Computed values

According to DFT (r2SCAN), Ag₂BeGeTe₄ in No. 121 has a crystallographic density D_x of 5.81 g/cm^3, an atomization energy per atom of 2.95 eV atom⁻¹ and a total DOS at the Fermi energy of 0.114 per eV per atom.